| Formula | Method | Work of separation per unit area [J/m^2] | Minimum atom–atom distance between film and substrate [Å] | Interface dipole (ID) [eV] |
|---|---|---|---|---|
| trigonal GaPO4 (10-12)/monoclinic La2SiO5 (010) | r²SCAN+rVV10 | 1.51 | 1.79 | 1.64 |